DFT results

CdHgTe2 [#122] by PBEsol -> unit cell volume 550.7 Å³, number of atoms in the cell 16
zinc-blende GeSn by GFN1-xTB (tight binding) -> cell volume V 226.1 Å³, number of formula units Z 4
As4Mn [#14] by r²SCAN+rVV10 -> unit cell volume (Z = 2) 212.1 Å³, volume per atom 21.21 Å³
CaMgBe4P4 [P-3m1] by r²SCAN -> unit-cell volume 151.3 Å³, number of atoms in the cell 10, volume per atom 15.13 Å³